Calculated properties

When Cu4AuZn (P6/mmm) is calculated with DFT-r2SCAN, the energy above the convex hull is 54 meV/atom, the atomization energy per atom is 3.44 eV per atom, the N(EF) is 0.28 per eV per atom, the bare Sommerfeld coefficient is 4.02 mJ/(mol K²), the calculated density is 11.06 g/cm^3 and the DFT+SOC formation energy is -0.037 eV per atom.
When GaInBa₃Si₂ (Imm2, no. 44) is calculated with DFT-r2SCAN, the energy above the convex hull is 38 meV/atom, the atomization energy per atom is 3.49 eV per atom, the N(EF) is 0.38 per eV per atom, the bare Sommerfeld coefficient is 6.30 mJ/(mol K²) and the calculated density is 4.79 g/cm^3.